Compound & Symmetry & Case & Method & Result \\
\hline
Rb2ScNpSe4 & No. 10 & - & r2SCAN+rVV10 shifted to the HSE06 gap & index of refraction at 589 nm almost perpendicular to the ab-plane 2.34; n(589 nm) at 5° from the a axis 3.31; refractive index at 589 nm for light polarized along b 3.55 \\
Sr2IrGa3 & P63/mmc & - & r2SCAN & absolute value of the nuclear quadrupole coupling constant of gallium 40.1 MHz; maximum gallium nuclear quadrupole resonance (NQR) frequency 20.3 MHz \\
Sr3Cl2F4 & No. 139 & - & r2SCAN+U, scaled to measurement & Mn²⁺ luminescence energy from r2SCAN+U 2.44 eV \\
Sr2N2S & No. 15 & - & r2SCAN & VB1–VB2 splitting in the spin channel of the VBM 0.16 eV \\
Mn2FeIr & No. 119 & - & r2SCAN & reflectivity (450 nm) 55 %; reflectivity (550 nm) 59 %; reflectivity (633 nm) 57 %; reflectivity (650 nm) 58 % \\
MgRhIrSn & No. 216 & - & HSE06 & calculated bandgap energy 0.00 eV \\
Mg2HgCdS4 & No. 25 & temperature: 300 & r2SCAN & phonon thermal conductivity along the c axis at 300 K from r2SCAN Boltzmann transport calculations 1.62 W/m·K \\
Zn2(BF4)As & I-42d & - & r2SCAN+rVV10 & formation energy from the elements -2.07 eV/atom \\
Ca3Ni2O7 & No. 36 & - & r2SCAN+U & average Bader charge of Ca 1.59 e; average Bader charge of Ni 1.52 e; average Bader charge of O -1.11 e \\
Tm10In3Sb3 & No. 189 & - & r2SCAN+rVV10 & formation energy from the elements -0.81 eV/atom \\
NbWHfC3 & No. 156 & - & PBEsol & lowest zone-center optical phonon frequency (negative if imaginary) 79.99 cm^-1 \\
Li2Ca2Si5O13 & P-1 & - & r2SCAN & ωLO,max 1234 cm^-1 \\